## tetragonal Cu5ZnO8 (I-4m2)
r²SCAN+U with the gap of HSE06, with independent particles results
film's extinction coefficient k at 193 nm: 0.83
film's refractive index n at 193 nm: 1.06

## triclinic C14H7ClN4O5 (P-1)
r²SCAN+rVV10 results
hole mass (at 3° from [011]): 12 m_e
hole mass (at 13° from a): 19 m_e

## triclinic SrCu2SiS3Se (P1), -0.8% biaxial strain parallel to (001)
DFT-PBEsol results
lowest optical phonon at the zone centre (negative if imaginary): 34.96 cm⁻¹
mean electronic relative permittivity: 7.111
long-wavelength refractive index (mean over directions): 2.667

## orthorhombic disodium sulfide (Pnma)
DFT (r2SCAN) results
bulk modulus: 31 GPa
experiment: Na2S (antifluorite, Fm-3m): bulk modulus = 49.4 GPa (isothermal, literature value used as model input)